Computed values

CaAlSiH in P3m1, #156, electron carriers / r2SCAN with spin–orbit coupling (remark: The undoped crystal's own electrons and holes change the coefficient by 10 μV/K or more up to 10¹⁸ per cm³ at 600 K and up to 10¹⁹ at 900 K, and the second set's often at heavier doping and lower temperature too. Those values hang on the gap, and on giving electrons and holes the same relaxation time. r2SCAN usually makes a gap too narrow. HSE06 gives these bands a gap of 0.89 eV) / highest power factor over relaxation time (300 K) 19 ×10¹⁰ W/(m K² s) / highest power factor over relaxation time (600 K) 46 ×10¹⁰ W/(m K² s) / highest power factor over relaxation time (900 K) 76 ×10¹⁰ W/(m K² s)
Ca2BiVO6 in Cmc21, electrons / r2SCAN with spin–orbit coupling (remark: The electrons are so heavy that they may hop rather than move in bands, which the calculation assumes) / highest power factor over relaxation time (300 K) 6.9 ×10¹⁰ W/(m K² s) / highest power factor over relaxation time (600 K) 6.5 ×10¹⁰ W/(m K² s) / highest power factor over relaxation time (900 K) 5.6 ×10¹⁰ W/(m K² s)
SrZnOSe in P63mc, electrons / r2SCAN with spin–orbit coupling / highest power factor over relaxation time (300 K) 2.1 ×10¹⁰ W/(m K² s) / highest power factor over relaxation time (600 K) 6.0 ×10¹⁰ W/(m K² s) / highest power factor over relaxation time (900 K) 12 ×10¹⁰ W/(m K² s)
K2CdCr2O8·2H2O in P-1, #2, electron carriers / HSE06 with spin–orbit coupling / highest power factor over relaxation time (300 K) 8.7 ×10¹⁰ W/(m K² s) / highest power factor over relaxation time (600 K) 10 ×10¹⁰ W/(m K² s) / highest power factor over relaxation time (900 K) 9.9 ×10¹⁰ W/(m K² s)
BaSrMgAsP in Cmc21, electrons / HSE06 with spin–orbit coupling / highest power factor over relaxation time (300 K) 3.6 ×10¹⁰ W/(m K² s) / highest power factor over relaxation time (600 K) 12 ×10¹⁰ W/(m K² s) / highest power factor over relaxation time (900 K) 25 ×10¹⁰ W/(m K² s)
Ca3Si9B36C in R3m, #160, electron carriers / r2SCAN with spin–orbit coupling / highest power factor over relaxation time (300 K) 5.3 ×10¹⁰ W/(m K² s) / highest power factor over relaxation time (600 K) 13 ×10¹⁰ W/(m K² s) / highest power factor over relaxation time (900 K) 22 ×10¹⁰ W/(m K² s)
r-boron monosulfide in R-3m, #166, electron carriers / HSE06 with spin–orbit coupling / highest power factor over relaxation time (300 K) 52 ×10¹⁰ W/(m K² s) / highest power factor over relaxation time (600 K) 120 ×10¹⁰ W/(m K² s) / highest power factor over relaxation time (900 K) 180 ×10¹⁰ W/(m K² s)
glaserite-type K3NaCr2O8, holes / r2SCAN with spin–orbit coupling (remark: The holes are so heavy that they may hop rather than move in bands, which the calculation assumes) / highest power factor over relaxation time (300 K) 22 ×10¹⁰ W/(m K² s) / highest power factor over relaxation time (600 K) 25 ×10¹⁰ W/(m K² s) / highest power factor over relaxation time (900 K) 24 ×10¹⁰ W/(m K² s)
CaMgNiH4 in P213, holes / r2SCAN with spin–orbit coupling / highest power factor over relaxation time (300 K) 33 ×10¹⁰ W/(m K² s) / highest power factor over relaxation time (600 K) 39 ×10¹⁰ W/(m K² s) / highest power factor over relaxation time (900 K) 41 ×10¹⁰ W/(m K² s)
C6H6CdN4O4 in P-1, electrons / HSE06 with spin–orbit coupling (remark: The electrons are so heavy that they may hop rather than move in bands, which the calculation assumes) / highest power factor over relaxation time (300 K) 4.9 ×10¹⁰ W/(m K² s) / highest power factor over relaxation time (600 K) 4.0 ×10¹⁰ W/(m K² s) / highest power factor over relaxation time (900 K) 4.4 ×10¹⁰ W/(m K² s)
Sr2InSbO6 in P21/c, holes / HSE06 with spin–orbit coupling / highest power factor over relaxation time (300 K) 16 ×10¹⁰ W/(m K² s) / highest power factor over relaxation time (600 K) 27 ×10¹⁰ W/(m K² s) / highest power factor over relaxation time (900 K) 28 ×10¹⁰ W/(m K² s)
chalcopyrite MgSiP2 in I-42d, electrons / HSE06 with spin–orbit coupling / highest power factor over relaxation time (with a coefficient of at least 100 microvolt per K, 300 K) 2.4 ×10¹⁰ W/(m K² s) / highest power factor over relaxation time (with a coefficient of at least 100 microvolt per K, 600 K) 7.4 ×10¹⁰ W/(m K² s) / highest power factor over relaxation time (with a coefficient of at least 100 microvolt per K, 900 K) 37 ×10¹⁰ W/(m K² s)
InSb2S4F in C2/m, #12, holes / HSE06 with spin–orbit coupling / highest power factor over relaxation time (300 K) 8.2 ×10¹⁰ W/(m K² s) / highest power factor over relaxation time (600 K) 16 ×10¹⁰ W/(m K² s) / highest power factor over relaxation time (900 K) 26 ×10¹⁰ W/(m K² s)
MgZnSeS in P3m1, electrons / HSE06 with spin–orbit coupling / highest power factor over relaxation time (300 K) 1.8 ×10¹⁰ W/(m K² s) / highest power factor over relaxation time (600 K) 4.8 ×10¹⁰ W/(m K² s) / highest power factor over relaxation time (900 K) 8.6 ×10¹⁰ W/(m K² s)
SrMgF4 in Cmcm, holes / r2SCAN with spin–orbit coupling (remark: The holes are so heavy that they may hop rather than move in bands, which the calculation assumes) / highest power factor over relaxation time (300 K) 14 ×10¹⁰ W/(m K² s) / highest power factor over relaxation time (600 K) 20 ×10¹⁰ W/(m K² s) / highest power factor over relaxation time (900 K) 22 ×10¹⁰ W/(m K² s)
Ta3S2 in Aem2, #39, electron carriers / HSE06 with spin–orbit coupling / highest power factor over relaxation time (300 K) 5.1 ×10¹⁰ W/(m K² s) / highest power factor over relaxation time (600 K) 5.8 ×10¹⁰ W/(m K² s) / highest power factor over relaxation time (900 K) 6.2 ×10¹⁰ W/(m K² s)
Zn2Sn2Sb3As in C2, #5, holes / HSE06 with spin–orbit coupling / highest power factor over relaxation time (300 K) 3.9 ×10¹⁰ W/(m K² s) / highest power factor over relaxation time (600 K) 15 ×10¹⁰ W/(m K² s) / highest power factor over relaxation time (900 K) 31 ×10¹⁰ W/(m K² s)
CaCdGe in P-62m, #189, electron carriers / HSE06 with spin–orbit coupling / highest power factor over relaxation time (300 K) 37 ×10¹⁰ W/(m K² s) / highest power factor over relaxation time (600 K) 71 ×10¹⁰ W/(m K² s) / highest power factor over relaxation time (900 K) 93 ×10¹⁰ W/(m K² s)
orthorhombic sodium hydroxide, electron carriers / r2SCAN with spin–orbit coupling / highest power factor over relaxation time (300 K) 3.0 ×10¹⁰ W/(m K² s) / highest power factor over relaxation time (600 K) 8.2 ×10¹⁰ W/(m K² s) / highest power factor over relaxation time (900 K) 15 ×10¹⁰ W/(m K² s)
Cu2MgSiSe2S2 in C2, #5, electron carriers / HSE06 with spin–orbit coupling / highest power factor over relaxation time (with a coefficient of at least 100 microvolt per K, 300 K) 1.9 ×10¹⁰ W/(m K² s) / highest power factor over relaxation time (with a coefficient of at least 100 microvolt per K, 600 K) 5.1 ×10¹⁰ W/(m K² s)
NaNbO2 in P63/mmc, #194, electron carriers / r2SCAN with spin–orbit coupling / highest power factor over relaxation time (300 K) 17 ×10¹⁰ W/(m K² s) / highest power factor over relaxation time (600 K) 47 ×10¹⁰ W/(m K² s) / highest power factor over relaxation time (900 K) 76 ×10¹⁰ W/(m K² s)
K3PdH5 in P4/mbm, #127, holes / HSE06 with spin–orbit coupling / highest power factor over relaxation time (300 K) 4.7 ×10¹⁰ W/(m K² s) / highest power factor over relaxation time (600 K) 11 ×10¹⁰ W/(m K² s) / highest power factor over relaxation time (900 K) 13 ×10¹⁰ W/(m K² s)
coesite (silicon dioxide) in C2/c, #15, electron carriers / r2SCAN with spin–orbit coupling / highest power factor over relaxation time (300 K) 2.9 ×10¹⁰ W/(m K² s) / highest power factor over relaxation time (600 K) 8.1 ×10¹⁰ W/(m K² s) / highest power factor over relaxation time (900 K) 14 ×10¹⁰ W/(m K² s)
Ge4TeSe3 in Pmn21, #31, electron carriers / HSE06 with spin–orbit coupling / highest power factor over relaxation time (300 K) 12 ×10¹⁰ W/(m K² s) / highest power factor over relaxation time (600 K) 44 ×10¹⁰ W/(m K² s) / highest power factor over relaxation time (900 K) 86 ×10¹⁰ W/(m K² s)
KNaNdTaO5 in P4/nmm, holes / HSE06 / highest power factor over relaxation time (300 K) 6.4 ×10¹⁰ W/(m K² s) / highest power factor over relaxation time (600 K) 12 ×10¹⁰ W/(m K² s) / highest power factor over relaxation time (900 K) 19 ×10¹⁰ W/(m K² s)
SrGe4O9 in P321, #150, electron carriers / r2SCAN with spin–orbit coupling / highest power factor over relaxation time (300 K) 2.6 ×10¹⁰ W/(m K² s) / highest power factor over relaxation time (600 K) 7.0 ×10¹⁰ W/(m K² s) / highest power factor over relaxation time (900 K) 13 ×10¹⁰ W/(m K² s)
CdCl2-type cadmium(II) bromide, electron carriers / r2SCAN with spin–orbit coupling / highest power factor over relaxation time (300 K) 2.2 ×10¹⁰ W/(m K² s) / highest power factor over relaxation time (600 K) 11 ×10¹⁰ W/(m K² s) / highest power factor over relaxation time (900 K) 26 ×10¹⁰ W/(m K² s)
alpha-gold monoselenide in C2/m, #12, holes / HSE06 with spin–orbit coupling / highest power factor over relaxation time (600 K) 6.0 ×10¹⁰ W/(m K² s) / highest power factor over relaxation time (900 K) 10 ×10¹⁰ W/(m K² s)
Cu2ZrTe3 in C2/m, electrons / HSE06 with spin–orbit coupling / highest power factor over relaxation time (300 K) 7.6 ×10¹⁰ W/(m K² s) / highest power factor over relaxation time (600 K) 18 ×10¹⁰ W/(m K² s) / highest power factor over relaxation time (900 K) 25 ×10¹⁰ W/(m K² s)
scheelite-type calcium molybdate, electron carriers / r2SCAN with spin–orbit coupling / highest power factor over relaxation time (300 K) 6.6 ×10¹⁰ W/(m K² s) / highest power factor over relaxation time (600 K) 13 ×10¹⁰ W/(m K² s) / highest power factor over relaxation time (900 K) 16 ×10¹⁰ W/(m K² s)
zirconium(IV) chloride in P2/c, #13, electron carriers / r2SCAN with spin–orbit coupling / highest power factor over relaxation time (300 K) 12 ×10¹⁰ W/(m K² s) / highest power factor over relaxation time (600 K) 14 ×10¹⁰ W/(m K² s) / highest power factor over relaxation time (900 K) 13 ×10¹⁰ W/(m K² s)
Sr3Ti2O5F4 in I4/mmm, #139, electron carriers / HSE06 with spin–orbit coupling / highest power factor over relaxation time (with a coefficient of at least 100 microvolt per K, 300 K) 6.2 ×10¹⁰ W/(m K² s)